{"compound": "SrPCl", "space_group": "I4mm", "method": "PET-OMat-S (machine-learned potential)", "volume of the unit cell [Å³]": 189.3, "number of atoms in the cell": 6}
{"compound": "trigonal AuAgBrI", "space_group": "P3m1", "method": "PET-MAD-S 1.6+D3(BJ) (machine-learned potential)", "volume of the unit cell [Å³]": 348.0, "number of formula units Z": 3, "volume per atom [Å³]": 29.00}
{"compound": "GaAl3As4", "space_group": "P-4m2", "method": "GFN1-xTB (tight binding)", "volume of the unit cell [Å³]": 177.8, "number of atoms in the cell": 8}
{"compound": "tetragonal Ru2ZrN3", "space_group": "I4/mmm", "method": "PET-OMat-S (machine-learned potential)", "volume of the unit cell (12 atoms) [Å³]": 127.1}
{"compound": "triclinic Cu3ZrSe3", "space_group": "P-1", "method": "r2SCAN+rVV10", "volume of the unit cell (14 atoms) [Å³]": 256.1, "volume per atom [Å³]": 18.29}
{"compound": "hexagonal SnCu", "space_group": "P6/mmm", "method": "DFT (PBEsol)", "volume of the unit cell [Å³]": 112.7, "number of atoms in the cell": 6}
{"compound": "triclinic TaWS4", "space_group": "P1", "method": "PBE+D3(BJ)", "volume of the unit cell [Å³]": 107.3, "number of formula units Z": 1, "volume per atom [Å³]": 17.88}
{"compound": "tetragonal Sr2MnSnO6", "space_group": "I4/m", "method": "DFT (PBEsol)", "volume of the unit cell [Å³]": 239.4, "number of formula units Z": 2}